DFT results

r2SCAN+rVV10 gives Pb₂PdCl₆ (space group P2₁/c, #14) a bulk over shear modulus of 2.55, a longitudinal sound speed of 2.99 km/s, a transverse sound speed of 1.52 km/s, a mean sound speed of 1.70 km/s, a Debye temperature of 173 K and a minimum lattice thermal conductivity of 0.39 W/(m K).
DFT (r2SCAN) predicts that beta-BiNbO₄ has a bulk over shear modulus of 1.80, a longitudinal sound speed of 4.55 km/s, a transverse sound speed of 2.57 km/s, a mean sound speed of 2.86 km/s, a Debye temperature of 355 K and a minimum lattice thermal conductivity of 0.94 W/(m K).
r2SCAN+rVV10 gives C12H8Ag3N3O7 (space group P-1) a bulk over shear modulus of 2.56, a longitudinal sound speed of 3.72 km/s, a transverse sound speed of 1.89 km/s, a mean sound speed of 2.11 km/s, a Debye temperature of 284 K and a minimum lattice thermal conductivity of 0.85 W/(m K).
DFT (r2SCAN) gives Pd₂O₃ (space group Cmmm, #65) (remark: metallic, and in good metals electrons carry most of the heat) a bulk over shear modulus of 4.07, a longitudinal sound speed of 5.84 km/s, a transverse sound speed of 2.51 km/s, a mean sound speed of 2.84 km/s, a Debye temperature of 376 K and a minimum lattice thermal conductivity of 1.2 W/(m K).